Computed values

formula, space group, case, functional, result, experimental value
ordered Cs0.75Rb0.25Cl, Cmmm, -, r2SCAN+rVV10, vibrational entropy S_vib at T = 50 K 23.2 J/(mol K); vibrational entropy S_vib at T = 100 K 49.4 J/(mol K); vibrational entropy S_vib at T = 200 K 81.4 J/(mol K); vibrational entropy S_vib at T = 298 K 100.8 J/(mol K); vibrational entropy S_vib at T = 600 K 135.4 J/(mol K); vibrational entropy S_vib at T = 1000 K 160.8 J/(mol K), -
TaNb6Sn, Pm-3, -, DFT (r2SCAN), E_above_hull 0.0 meV atom⁻¹; energy of cohesion 6.38 eV atom⁻¹; Fermi-level density of states 0.83 per eV per atom; band value of the electronic specific heat coefficient 15.60 mJ/(mol K²); density 9.62 g/cm³; ΔEf with SOC -0.152 eV atom⁻¹, -
Ba3CaS4, Cmmm, -, r2SCAN+rVV10, vibrational entropy S_vib at T = 50 K 36.0 J/(mol K); vibrational entropy S_vib at T = 100 K 108.8 J/(mol K); vibrational entropy S_vib at T = 200 K 222.4 J/(mol K); vibrational entropy S_vib at T = 298 K 296.0 J/(mol K); vibrational entropy S_vib at T = 600 K 432.0 J/(mol K); vibrational entropy S_vib at T = 1000 K 533.6 J/(mol K), -
LaIr2GaGe, P4/nmm, -, DFT (r2SCAN), E_above_hull 0.0 meV atom⁻¹; energy of cohesion 5.85 eV atom⁻¹; Fermi-level density of states 0.58 per eV per atom; band value of the electronic specific heat coefficient 6.80 mJ/(mol K²); density 11.8 g/cm³; ΔEf with SOC -0.857 eV atom⁻¹, -
La3CSe2, Fddd, -, r2SCAN+rVV10, E_above_hull 5 meV atom⁻¹; energy of cohesion 5.92 eV atom⁻¹; Fermi-level density of states 0.32 per eV per atom; band value of the electronic specific heat coefficient 4.50 mJ/(mol K²); density 6.31 g/cm³, -
CoSnSi, F-43m, -, DFT (r2SCAN), mean linear thermal expansivity at room temperature 12.68 ×10⁻⁶ K⁻¹; Grüneisen parameter at room temperature 2.175; molar heat capacity at constant pressure and 300 K 71.43 J/(mol K); standard entropy at 298.15 K 89.79 J/(mol K), -
PtNi, Pmmn, "[001] axis strained by +2%, remaining dimensions unchanged", PBEsol+DMFT, electronic specific-heat coefficient γ 18.188 mJ/(mol K²), "unstrained Pt0.5Ni0.5 (alloy, disordered fcc, Fm-3m): Sommerfeld coefficient 12.81 mJ/(mol K²) (polycrystal, disordered, low-temperature specific heat)"
NiAs2, C2/c, lattice parameters set to PdAs2 values, PBEsol+DMFT, electronic specific-heat coefficient γ 5.415 mJ/(mol K²), -
wolframite-type InTaO4, -, -, "r2SCAN, quasi-harmonic to first order, at constant pressure, with the electrons' part, if any", Cp(300 K) from r2SCAN 114.0 J/(mol K), -
Ca2AgGe, P4/mmm, -, DFT (r2SCAN), E_above_hull 76 meV atom⁻¹; energy of cohesion 3.22 eV atom⁻¹; Fermi-level density of states 0.37 per eV per atom; band value of the electronic specific heat coefficient 3.48 mJ/(mol K²); density 4.50 g/cm³, -
MnSc2HfS6, R3, -, DFT (r2SCAN), heat capacity at constant volume (50 K) 52 J/(mol K); heat capacity at constant volume (100 K) 131 J/(mol K); heat capacity at constant volume (200 K) 204 J/(mol K); heat capacity at constant volume (298 K) 227 J/(mol K); heat capacity at constant volume (600 K) 244 J/(mol K); heat capacity at constant volume (1000 K) 247 J/(mol K), -
Ni3Au, P6_3/mmc, lattice parameters set to Ni3In values, PBEsol+DMFT, electronic specific-heat coefficient γ 110.00 mJ/(mol K²), -